Calculated properties

compound; symmetry; system; functional; remark; result
monoclinic Pd-Ag-Zn compound PdAgZn2; P2/m; -; r²SCAN; -; "unscreened plasma energy of the conduction electrons 7.55 eV; minimum unscreened plasma energy over polarizations 6.95 eV; LSPR quality factor −ε′/ε″ (λ = 633 nm) 3.0; solar absorptivity of the opaque material 20 %; visible transmittance T_vis at a film thickness of 10 nm 52 %; spectral width of the indefinite-permittivity range 0.00 eV"
tetragonal Ir-Cu-Ga compound IrCuGa4; P4/mmm; -; PET-OMAD-S (machine-learned potential); -; compression modulus 108 GPa
tetragonal Sc-Zr-Cd compound Sc4ZrCd5; P4/mmm; -; GGA-PBEsol; without LO-TO splitting; highest phonon wavenumber at q = 0 (without LO–TO splitting) 199 cm⁻¹
BaBe2N2; I4/mcm; -; r²SCAN; -; "valence-band hole effective mass within the ab plane 1.5 mₑ; hole effective mass along [001] 37 mₑ"
monoclinic scandium gallium oxide ScGaO2; P2_1/m; -; r²SCAN; -; volume per atom 13.6 Å3/atom
Cu/Ga2AsSb(110); -; -; r²SCAN; -; areal energy density of the interface 0.96 J/m²
monoclinic K2Ni(CO3)2·4H2O; P2_1/c; -; r2SCAN+U+rVV10 and HSE06; -; "frequency of the strongest IR mode 2825 cm⁻¹; intensity of the strongest IR band 3996 km/mol; total integrated IR intensity 26224 km/mol; highest infrared-active longitudinal optical mode frequency 3446 cm⁻¹"
tetragonal Sc-Nb-Co-Ru compound ScNbCoRu; P4mm; -; r²SCAN; -; "elastic stiffness C11 288 GPa; elastic stiffness C12 118 GPa; elastic stiffness C13 95.0 GPa; elastic stiffness C33 241 GPa; elastic stiffness C44 74.6 GPa; elastic stiffness C66 75.8 GPa"
PbPaCl6; C2/m; -; r2SCAN+rVV10; -; "electron effective mass along [10−1] 0.71 mₑ; electron effective mass along [101] 5.5 mₑ; electron effective mass me* along the b direction 31 mₑ"
monoclinic BiO4Te; C2; v_Te center, site 4c at 0.23 0.63 0.64; r2SCAN with HSE06 band edges; further charges may be stable; "number of unpaired electrons in the +1 charge state 1; number of unpaired electrons in the -1 charge state 1; number of unpaired electrons in the -2 charge state 0.00"
a-TaIr; -; -; r²SCAN; "a learned potential made the glass; some cells are partly ordered; this method failed its lab check"; total thermal conductivity (T = 600 K) 7.91 W/m·K
rhombohedral GeI6K2O18; R-3; -; r²SCAN; -; highest infrared-active longitudinal optical mode frequency 833 cm⁻¹